DFT results

intermetallic Pd<sub>4</sub>Ni<sub>5</sub> [I4/mmm, No. 139] / LDA / net moment: 0.52 μB per atom
cobalt nickel copper silicide (CoNiCuSi) [F-43m, No. 216] / r2SCAN / mean Bader charge (Co): -0.09 e / mean Bader charge (Ni): -0.28 e / mean Bader charge (Cu): 0.08 e / mean Bader charge (Si): 0.29 e